| Formula | Symmetry | Method | Result |
|---|---|---|---|
| ZnMoO4 | C2/m, #12 | DFT-r2SCAN | mean atoms-in-molecules (AIM) charge on Zn 1.47 e; mean atoms-in-molecules (AIM) charge on Mo 2.75 e; mean atoms-in-molecules (AIM) charge on O -1.05 e |
| La2Pt2Ge | Immm, #71 | DFT-r2SCAN | mean atoms-in-molecules (AIM) charge on La 1.49 e; mean atoms-in-molecules (AIM) charge on Pt -1.18 e; mean atoms-in-molecules (AIM) charge on Ge -0.62 e |